Q: What does r2SCAN+rVV10 give for C12H12N2O2 (space group No. 15)?
A: The energy above hull is 303 meV/atom, the cohesive energy is 4.91 eV/atom and the density is 1.49 g/cm³.